DFT results

We ran PBEsol+DMFT on a film, in (0001) orientation, of Ir2Mg6Rh (ca. 8 Å thick, in the ordered crystal's own setting, outermost Mg sites occupied by Hg) and found that its electronic heat capacity coefficient γ is 12.447 mJ/(mol K²).

When Ti3MgC in Pm-3m is calculated with PBEsol+DMFT, the electronic heat capacity coefficient γ is 8.580 mJ/(mol K²).

When Al3PtRhRu in Amm2, #38 is calculated with PBEsol+DMFT, the electronic heat capacity coefficient γ is 3.090 mJ/(mol K²).

When the (100) face of CaIn2Ni2 in I4/mmm, #139 (4.3 Å slab) is calculated with PBEsol+DMFT, the electronic heat capacity coefficient γ is 9.730 mJ/(mol K²).

We ran PBEsol+DMFT on Al4CoCu3 in P4/mmm, #123 and found that its electronic heat capacity coefficient γ is 8.560 mJ/(mol K²).

When B2 RuTi in Pm-3m, #221 (uniaxial [111] strain of -4.5%) is calculated with PBEsol+DMFT, the electronic heat capacity coefficient γ is 1.338 mJ/(mol K²).

We ran PBEsol+DMFT on Ti2Ta3WC3 in P3m1 and found that its electronic heat capacity coefficient γ is 14.445 mJ/(mol K²).

When Co4Si in I4/m, #87 is calculated with PBEsol+DMFT, the electronic heat capacity coefficient γ is 28.360 mJ/(mol K²).